Computed values

With r²SCAN+U, we obtain for NiPtTaO6 (P4_2nm) an unscreened plasma frequency of 0.87 eV, a root mean square (RMS) electron velocity on the Fermi surface of 1.08 ×10⁵ m/s, an interconnect figure of merit ρλ of 76.0 ×10⁻¹⁶ Ω m², a lowest free-carrier plasma energy of 0.84 eV, a largest principal value of ωp of 0.92 eV and a ρ × λ (best axis) of 64.8 ×10⁻¹⁶ Ω m².
Calculations on Sb4Se3 (R-3m) (at 1 GPa) with optPBE-vdW yield a softest optical mode frequency at q = 0 (negative if unstable) of 31.01 1/cm.
With r²SCAN, we obtain for an Y2RuIrGa(011) slab (Imm2) (top layer a half layer of Ga, then Ir) an E_vac − EF of 3.79 eV.
With r²SCAN+rVV10, we obtain for AcSb3S6 (P2_1/m) a distance to the convex hull of 13 meV atom⁻¹, a crystal binding energy relative to isolated atoms of 3.93 eV/atom, a ρ of 4.93 g/cm^3 and a formation energy with SOC of -0.857 eV/atom.
Calculations on Na3Pa2ZrTe6 (C2/m) with r²SCAN+rVV10 yield a net magnetization of 0.00 Bohr magnetons per atom.
With r²SCAN, we obtain for La2HfO5 (Cmcm) (at 300 K) a third- to second-order force ratio F3/F2 in percent at classical thermal displacements of 15, a four-phonon percentage of the total scattering rate of heat-carrying phonons of 7 and a percentage of κ_lat carried by phonon coherences of 6.
Calculations on Cs2NaTa3O9 (P-3m1) with MACE-MPA-0+D3(BJ) (machine-learned potential) (remark: without LO-TO splitting) yield a maximum zone-center phonon frequency (no LO-TO splitting) of 835 1/cm.
With r²SCAN, we obtain for Ac(CN2)F (Cmcm) a r2SCAN-calculated gap in the absence of spin-orbit effects of 3.66 eV.
Calculations on Sc2InN (R-3m) with WC yield a ΔEf of -1.43 eV/atom.
Calculations on Zr12AuIn3 (P4/mmm) with r²SCAN yield a 4d-projected electron count per Zr site in the occupied bands of 3.1, a zirconium 4d band centre (filled states only, Fermi level at zero) of -1.38 eV, a 5d-projected electron count per Au site in the occupied bands of 9.5, a gold 5d band centre (filled states only, Fermi level at zero) of -4.84 eV, a 5s-projected electron count per In site in the occupied bands of 1.1 and an indium 5s band centre (filled states only, Fermi level at zero) of -6.26 eV.
Calculations on melt-quenched amorphous HfO2–Sc2O3 (74.2 mol% HfO2, 25.8 mol% Sc2O3) with r²SCAN (remark: a learned potential made the glass) yield an ε(0) of 20.4.
Calculations on InGa5P3Sb3 (P3m1) (at 2 GPa) with GGA-PBEsol yield a softest optical mode frequency at q = 0 (negative if unstable) of 21.72 1/cm.
With HSE06 + spin-orbit coupling, we obtain for hole carriers in nalipoite (NaLi2PO4) (remark: The holes are so heavy that they may hop rather than move in bands, which the calculation assumes) a max. power factor/τ (T = 300 K) of 15 ×10¹⁰ W/(m K² s).
With HSE06 + spin-orbit coupling, we obtain for mobile electrons in C5H4Cl2Cu3N3 (P2_1/m) a thermopower S with 1e+18 carriers/cm³ at 300 K of -626 μV K⁻¹, a thermopower S with 1e+19 carriers/cm³ at 300 K of -428 μV K⁻¹, a thermopower S with 1e+20 carriers/cm³ at 300 K of -234 μV K⁻¹ and a thermopower S with 1e+21 carriers/cm³ at 300 K of -65 μV K⁻¹.
With r²SCAN, we obtain for CsBrF2 (Pnma) a distance to the convex hull of 10 meV atom⁻¹, a crystal binding energy relative to isolated atoms of 2.83 eV/atom and a ρ of 3.82 g/cm^3.
With MGGAC, we obtain for Zn2SeTe (Cm) an average electron effective mass of 0.19 m₀.